r2SCAN+rVV10 with HSE06 band edges predicts that La(Sr) in SrMg2Sb2 [P-3m1, no. 164] (under the most favorable growth conditions for the defect) has an E_form at the VBM (q = +1) of -1.11 eV and an E_form at the VBM (q = 0) of 0.36 eV.
r²SCAN predicts that Ta2W2Ru [I4/mmm, no. 139] has a mean atoms-in-molecules (AIM) charge on Ta of 0.98 e, a mean atoms-in-molecules (AIM) charge on W of -0.36 e and a mean atoms-in-molecules (AIM) charge on Ru of -1.25 e.
vdW-DF3-opt2 gives TmAu2 [I4/mmm, no. 139] a ΔH_f of -0.94 eV per atom.
r²SCAN predicts that the random-alloy phase of Cu1.25Ag0.75CdSiS4 [Pmn21, no. 31] has a ΔH_mix of 9.8 meV per atom, a symmetric Margules parameter W of 0.166 eV per shared site, a crystal density of 4.41 g/cc and a unit-cell volume increase over the Vegard value of -0.2 %.